First-principles data

Q: What does SevenNet-0 (machine-learned potential) give for NaLiSnO3 [C2]?
A: The Voigt–Reuss–Hill shear modulus is 25.15 GPa, the VRH Young's modulus is 66.30 GPa, the maximum zone-centre vibrational frequency of the computational cell is 635.0 cm⁻¹, the ν_VRH is 0.318, the longitudinal wave speed cL in a polycrystal is 4.932 km/s and the polycrystalline transverse sound velocity is 2.546 km/s.

Task: estimate the r²SCAN+rVV10 result for a film of P63/mmc Mo2GaC(0001) on P-4m2 Si3Ge(112) [diamond structure (110)].
Answer: minimum interfacial distance 2.46 Å and interface dipole Δ -0.04 eV

Task: estimate the r²SCAN result for an InGaTeO6(10-10) slab [P312].
Answer: surface energy 1.4 J/m^2

Q: What does PET-MAD-S 1.6 (machine-learned potential) give for Ti2WB2 [P4/mbm]?
A: The bulk modulus K is 207 GPa.

Q: What does r²SCAN+DMFT at 600 K with a fixed double counting give for FeCo3 [Fm-3m] (double counting: fixed, kelvin: 600)?
A: The relative DMFT spectral weight of the magnetic ions at the poorer gap edge (taken as 0 for no gap or a gap set by a wide band) is 0.00 %.

Q: What does r²SCAN give for B8P6SbAs [Amm2] (-1.2% [001] uniaxial strain)?
A: The me* is 0.30 m₀.

Q: What does r²SCAN give for LaNi2B2 [C2/c]?
A: The calculated band gap is 0.0 eV.

Q: What does r²SCAN give for Y2Cu2Sn [Immm]?
A: The ε2^inter(0.5 eV) is 38, the ε2^inter(0.75 eV) is 35, the ε2^inter(1 eV) is 33, the ε2^inter(1.25 eV) is 29, the ε2^inter(1.5 eV) is 25 and the ε2^inter(2 eV) is 14.

Task: estimate the r²SCAN result for KCu3P3O8F6 [C2/c].
Answer: mh* along c 2.8 m₀

Q: What does r²SCAN give for La3Pt6Ga2 [Im-3m]?
A: The orbital-resolved DOS at EF for La 5d (eV⁻¹ per La atom) is 0.76, the orbital-resolved DOS at EF for La 4f (eV⁻¹ per La atom) is 0.077, the orbital-resolved DOS at EF for Pt 5d (eV⁻¹ per Pt atom) is 0.19, the orbital-resolved DOS at EF for Ga 4s (eV⁻¹ per Ga atom) is 0.030 and the orbital-resolved DOS at EF for Ga 4p (eV⁻¹ per Ga atom) is 0.60.

Task: estimate the r²SCAN result for a V2Mn3CoSi2(11-20) slab [R3m] (thickness t = 9.9 Å) (remark: doubtful).
Answer: mean NN distance 2.386 Å, vertical distance between the film's topmost and bottommost nuclei 8.381 Å and separation of the closest pair of atoms 2.294 Å

Q: What does r²SCAN give for LaMgIn2Al [I-4m2]?
A: The modulus of the magnesium nuclear quadrupole coupling e²Qq/h is 4.99 MHz, the highest NQR transition frequency for Mg is 1.50 MHz, the Vzz at the In nucleus is -5.42 ×10²¹ V/m², the η of the EFG at In is 0.47, the modulus of the indium nuclear quadrupole coupling e²Qq/h is 101 MHz and the highest NQR transition frequency for In is 16.6 MHz.

Task: estimate the r²SCAN result for ScNi [Pm-3m].
Answer: ε2^inter(0.5 eV) 4.5, ε2^inter(0.75 eV) 15, ε2^inter(1 eV) 14, ε2^inter(1.25 eV) 7.9, ε2^inter(1.5 eV) 6.8 and ε2^inter(2 eV) 6.0

Q: What does r²SCAN+rVV10 give for a La3RuN5(111) slab [I4/mcm]?
A: The surface energy is 1.2 J/m^2.

Q: What does r²SCAN give for Ca5Ge2As6 [Pbam]?
A: The plasma frequency is 0.61 eV, the square root of the mean-square Fermi velocity is 3.00 ×10⁵ m/s, the ρλ is 475 ×10⁻¹⁶ Ω m², the minimum unscreened plasma frequency is 0.22 eV, the largest principal value of ωp is 0.84 eV and the resistivity scaling figure of merit ρλ for the best axis is 242 ×10⁻¹⁶ Ω m².

Q: What does r²SCAN give for Pd3In8Ga [Pm-3m]?
A: The unscreened plasma energy of the conduction electrons is 6.03 eV, the lowest plasmon frequency is 11.97 eV, the LSPR quality factor −ε′/ε″ (λ = 633 nm) is 0.60, the fraction of incident sunlight absorbed by an opaque specimen is 24 %, the daylight transmittance of a 10 nm film is 17 % and the mean imaginary part of the interband dielectric function from 800 to 2500 nm is 55.